Task: estimate the r²SCAN result for Sc3RhGa3 intermetallic (C2/m).
Answer: volume per atom 19 Å^3/atom

Task: estimate the r²SCAN result for LaPd2Ga2 intermetallic (P4/nmm) (remark: without LO-TO splitting).
Answer: top zone-centre optical mode 210 cm^-1

Q: What does r²SCAN+rVV10 give for cesium lithium silver selenide (Cs2LiAgSe2) (Ibam)?
A: The electric field gradient Vzz at Cs is 0.91 ×10²¹ V/m², the EFG asymmetry parameter η at the Cs site is 0.81, the Cs quadrupolar coupling constant CQ (absolute value) is 0.075 MHz, the highest NQR transition frequency for Cs is 0.015 MHz, the electric field gradient Vzz at Li is 0.057 ×10²¹ V/m² and the EFG asymmetry parameter η at the Li site is 0.49.

Task: estimate the HSE06 result for Li5InBr8 (F-43m).
Answer: calculated lowest direct bandgap 2.70 eV, calculated E_gap with SO coupling 2.53 eV and calculated min. direct gap (incl. SOC) 2.53 eV

Task: estimate the SevenNet-0 (machine-learned potential) result for cobalt-site rhodium (RhCo) in CoSn2 intermetallic (I4/mcm) (1 out of 8).
Answer: ΔE_sub -1.0 eV

Task: estimate the r²SCAN result for lanthanum titanium sulfide (La2TiS5) (Pnma) (T = 300 K).
Answer: phonon thermal conductivity in the a direction inside one 100 nm grain 1.2 W/m-K, lattice thermal conductivity along the b axis within a single 100 nm grain 2.2 W/m-K and c-axis lattice thermal conductivity of a single 100 nm grain 1.4 W/m-K

Q: What does r²SCAN give for barium iridium oxide (Ba3Ir2O9) (R-3c)?
A: The Ir–O nearest-neighbor distance is 1.86 Å and the Ba–O nearest-neighbor distance is 2.87 Å.

Task: estimate the r²SCAN result for Rh2PtIn (I4/mmm).
Answer: magnitude of the Rh spin magnetic moment with spin-orbit coupling 0.20 μB, magnitude of the Pt spin magnetic moment with spin-orbit coupling 0.16 μB and total spin moment (SOC included) 0.53 μB per formula unit

Task: estimate the r²SCAN result for Nb3GeC (Cmcm).
Answer: average QTAIM atomic volume of Nb 14.4 Å3, average QTAIM atomic volume of Ge 19.1 Å3 and average QTAIM atomic volume of C 11.5 Å3

Q: What does r²SCAN give for Y5Rh2In4 intermetallic (Pbam)?
A: The C44 is 42.4 GPa, the C55 is 50.6 GPa and the C66 is 37.9 GPa.

Task: estimate the r²SCAN result for calcium nickel phosphide (CaNi6P4) (P-6m2).
Answer: Re εr at 633 nm wavelength -0.57 and ε2 at 633 nm 14

Q: What does r²SCAN with HSE06 band edges give for a strontium-on-scandium antisite defect (SrSc) in strontium bismuth scandium oxide (Sr2BiScO6) (P2_1/c) (remark: further charges may be stable)?
A: The emission FWHM at 300 K for electron capture in charge state 0 is 0.70 eV.

Q: What does r²SCAN give for Hf3Ni12Ga intermetallic (P4/mmm)?
A: The magnetisation μ0M is 0.023 T and the spin polarization at EF is -64 %.

Q: What does r²SCAN+rVV10 give for cubic LaRh2(111)/delafossite PtCoO2(0001)?
A: The ideal work of separation is 4.09 J/m², the minimum atom–atom distance between film and substrate is 2.00 Å and the contact potential is -4.93 eV.

Q: What does r²SCAN give for the (001) facet of B19 VPt (top layer Pt, then V)?
A: The outward relaxation of surface Pt atoms relative to the slab center is -0.11 Å.

Q: What does r²SCAN+rVV10 give for the (010) facet of m-LaNbO4?
A: The surface energy σ is 0.9 J/m².